Crystal  Symmetry  Functional  Fröhlich coupling constant α$_h$  Frohlich parameter (electron)
ZrMo$_2$O$_8$ (zirconium molybdenum oxide)  C2/m  DFT (r2SCAN)  4.1  2.8
BaTe$_3$ (barium telluride)  P$\bar{4}$2$_1$m  DFT (r2SCAN)  1.4  1.1
HfAuIn intermetallic  F$\bar{4}$3m  DFT (r2SCAN)  0.23  0.13
Ba$_5$SrO$_6$ (barium strontium oxide)  C2/m  DFT (r2SCAN)  5.1  2.9